First-principles data

Boltzmann equation in r2SCAN+rVV10 run on Ba5SrTe2O12 (I41/a), temperature: 400 finished: average lattice thermal conductivity at 400 K from the Boltzmann transport equation with r2SCAN = 0.66 W/m·K, smallest principal value of the lattice thermal conductivity tensor at 400 K from the Boltzmann transport equation with r²SCAN = 0.59 W/m·K, κL,max/κL,min at 400 K (r2SCAN, BTE) = 1.17, mean fractional phonon linewidth at T = 400 K from r²SCAN Boltzmann transport calculations = 6.49 %, r2SCAN BTE coherent share of κ_lat at 400 K = 72.50 %